Compound  Symmetry  Case  Method  Remark  Result
Cu3Mo2O9  P-1  (010) surface, ending in O over O and Mo, from the bulk band edges  r²SCAN  -  surface IP 7.95 eV
ordered Mg₀.₅Zn₀.₅S  #115  lithium substituting for zinc (LiZn)  r2SCAN with HSE06 band edges  further charges may be stable  (0/-1) CTL above the VBM 0.83 eV; (0/-1) CTL below the CBM 2.97 eV